| Formula | Symmetry | Method | Ta 5d contribution to N(E_F) in states per eV per Ta atom | Ru 4d contribution to N(E_F) in states per eV per Ru atom | Rh 4d contribution to N(E_F) in states per eV per Rh atom | Ga 4s contribution to N(E_F) in states per eV per Ga atom | Ga 4p contribution to N(E_F) in states per eV per Ga atom |
|---|---|---|---|---|---|---|---|
| GaRhRuTa | I-4m2 | r2SCAN meta-GGA | 0.27 | 0.29 | 0.26 | 0.014 | 0.13 |